Compound  Symmetry  System  lab value  Functional  Remark  Total magnetic moment per atom [μB/atom]
CrNiP2  P6_3/mmc, No. 194  -  -  r2SCAN  -  0.00
CaAg3F6  Cmmm, No. 65  -  -  r2SCAN  -  0.00
La3Co4Si4Cl  I-4m2, No. 119  -  -  r2SCAN  -  0.00
BaMo(AsO4)2  P-3, No. 147  -  -  r²SCAN+U  -  0.00
V2FeCu5  P-4m2  -  -  PBEsol  -  0.09
Na2NiSi4O10  P-1, No. 2  -  -  r²SCAN+U  -  0.12
ZrFe4Ge2  Pnnm, No. 58  -  -  r2SCAN  -  1.40
BiSb3I2  C2/m, No. 12  -  -  r²SCAN+rVV10  -  0.00
GdAgGe  P-62m, No. 189  -  -  r2SCAN  -  0.00
Ho2O3  P-3m1, No. 164  -  -  r²SCAN-L  not the ground state  1.60
RbVBr3  -  (10-10) film, about 13 Å thick  -  r2SCAN  -  0.60
L12 MnPt3  -  -  saturation moment per atom 1.01 μB (Cu3Au type, 0 K, ordered state)  optB86b-vdW  -  1.05